Computed values

- MoSe₂(0001)/ZnTe(110): r²SCAN+rVV10 work of separation 0.21 J m-2, shortest film–substrate distance 3.61 angstrom, interface dipole potential 0.08 eV
- film of Hf₅Ge₃ on 6H-SiC(0001): r2SCAN interfacial energy σ 1.80 J m-2
- ZrMoZn [R3̄m]: r2SCAN PDOS(E_F) of zirconium 4d orbitals per eV per atom of Zr 0.84, PDOS(E_F) of molybdenum 4d orbitals per eV per atom of Mo 0.77, PDOS(E_F) of zinc 3d orbitals per eV per atom of Zn 0.020
- strontium sulfite (SrSO₃) [P2₁/m]: r2SCAN ε_s 8.5
- Ti₂FePt₉ [P4/mmm]: r2SCAN ħω_p 2.64 eV, rms Fermi velocity ⟨v_F²⟩^(1/2) 3.24 ×10⁵ m/s, figure of merit ρ_0λ 25.6 ×10⁻¹⁶ Ω m², min. plasma freq. 2.48 eV, ω_p,max 2.71 eV, product of bulk resistivity and mean free path (ρ_0λ) along the optimal axis 24.5 ×10⁻¹⁶ Ω m²
- Sr₂Cr₃O₈ [P1̄]: r²SCAN+U modulus of rigidity 48.5 GPa, elastic modulus 129 GPa, ν 0.33, crystallographic density D_x 4.62 g/cm³, bulk modulus −V(∂P/∂V) 126 GPa, universal anisotropy 1.8
- CdZn₅Te₆ [R3m]: PBEsol compression modulus 48 GPa
- Mn2GaN [P63/mmc]: r2SCAN bulk resistivity times mean free path along the axis where the product is largest 26.3 ×10⁻¹⁶ Ω m²
- SrSeO4 [I41/amd]: r2SCAN electron DOS mass m_de 0.53 mₑ, conduction band effective density of states N_c at 300 K 9.8e+18 cm⁻³, E_CB2 − E_CB1 1.50 eV, hole eff. mass 4.6 mₑ, hole density-of-states effective mass 7.7 mₑ, effective density of states at the valence band edge at 300 K 5.3e+20 cm⁻³
- TiTaO4 [I41md], at 300 K: r²SCAN+U cubic-to-harmonic force ratio in percent at classical thermal displacements 15, percent 4-phonon contribution to τ⁻¹ of heat-carrying phonons 7, percentage of κ_lat carried by phonon coherences 5
- CaBi2O4 [C2/c], N on O's site, site 8f at 0.22 0.18 0.16, in the growth that favours it most: r²SCAN with HSE06 band edges defect formation energy at the valence band maximum (q = +1) 2.50 eV, defect formation energy at the valence band maximum (q = 0) 3.54 eV, defect formation energy at the valence band maximum (q = -1) 5.12 eV
- ZnBeTe₂ [P4̄m2]: r²SCAN and r²SCAN+rVV10 (remark: signs depend on the cell's orientation) ionic part of the EO coefficient r51 -0.06 pm/V, ionic part of the EO coefficient r13 -0.39 pm/V
- BaSrZnN₂ [I4mm]: HSE06 calculated smallest direct gap 1.58 eV, calculated SOC-corrected band gap 1.49 eV
- β-strontium disilicide [I4₁/amd]: r2SCAN CIE L* 72, CIE a* 9, b* value 10, C* (CIELAB color) 13
- SrAs₂O₆ [P3̄1m], (101̄1) surface, terminated by 2 O over As, from the bulk band edges: r2SCAN conduction band minimum below the vacuum level 3.56 eV
- LuGaSn₂ [P4/nmm]: rev-vdW-DF2 DOS within ~0.2 eV of E_F 0.426 states/eV per atom
- Bi2(SeO3)3 [P21/c]: r2SCAN (remark: without LO-TO splitting) top zone-centre optical mode 821 cm-1
- AgAlSeTe [I2₁2₁2₁]: PBEsol directional harmonic mean hole mass ⟨1/m_h*⟩⁻¹ 0.302 mₑ, Hill shear modulus 17.23 GPa, VRH Young's modulus 46.71 GPa, Hill-averaged Poisson ratio 0.355, longitudinal wave velocity of the polycrystalline aggregate 3.816 km s⁻¹
- Sc₆FeSn₂ [P6̄2m]: r²SCAN + spin-orbit coupling spin-only magnetisation 0.06 T
- Au₃Tl₃P₂ [R3̄m]: r²SCAN+rVV10 magnetization M 0.00 Bohr magnetons per atom
- AgPd₂Te₄ [Fd3̄m]: r²SCAN+rVV10 EFG asymmetry parameter η at the Te site 0.00
- TiMnCoGa [F4̄3m]: r2SCAN Ti local moment -0.54 μB, Mn local moment 3.56 μB, Co local moment 1.60 μB
- Sr₃PdAs₄ [Immm]: r²SCAN+rVV10 bulk resistivity times mean free path along the axis where the product is largest 199 ×10⁻¹⁶ Ω m²
- Rb₃Ag₂RhCl₉ [P3̄m1]: r²SCAN+rVV10 average Bader volume of Rb 27.4 Å^3, average Bader volume of Ag 16.2 Å^3, average Bader volume of Rh 13.5 Å^3, average Bader volume of Cl 27.7 Å^3